First-principles data

r²SCAN+rVV10 gives MoO3-II [P21/m] (orbitals: Mo O) a computed excess of a free layer's least direct gap over its band gap of 0.90 eV, a depth of a free layer's highest filled level below the vacuum's of 8.86 eV, a step in the vacuum level across a free layer of 0.00 eV, a computed excess of a free layer's band gap over the crystal's of -0.11 eV and a net moment of a free layer of 0 μB per nm².